Computed values

[SevenNet-0 (machine-learned potential)] Mg3VCo4 (R-3m): conventional cell volume (hexagonal axes, 24 atoms) = 317.4 Å³
[PBE+D3] ZnPb3O4 (P4mm): unit cell volume = 148.3 Å³, number of formula units Z = 1, volume per atom = 18.54 Å³
[PBEsol] BaCrV2O8 (P-3m1): unit cell volume (12 atoms) = 179.0 Å³
[mBEEF] Co6BSn2 (Fm-3m) (remark: doubtful): volume of the conventional unit cell = 437.0 Å³, number of formula units Z = 4
[PBEsol] ordered Cd2Ge0.5Si0.5O4 (P2/m): unit cell volume (14 atoms) = 156.5 Å³
[r2SCAN] Ta7V (Pmmm): unit-cell volume (8 atoms) = 140.4 Å³
[PBE] ordered KTa0.5Nb0.5O3 (P4/mmm): conventional cell volume (10 atoms) = 130.6 Å³
[PBE] 6H-carborundum (P63mc): conventional cell volume = 125.8 Å³, number of formula units Z = 6
[r2SCAN+rVV10] Mn6SiGe (P4/mmm) (remark: doubtful: the cells may be in different spin or electronic states, so their differences needn't come from the stated change): volume of the conventional unit cell (8 atoms) = 99.26 Å³
[r2SCAN] YAl2CNO (R-3m): volume of the conventional unit cell (hexagonal axes) = 439.4 Å³, number of formula units Z = 6, volume per atom = 12.21 Å³
[r2SCAN+U] KTiF4 (Pnma): conventional cell volume (Z = 8) = 743.5 Å³
[optB86b-vdW] Te3SeO8 (C2): unit cell volume = 345.6 Å³, number of atoms in the cell = 24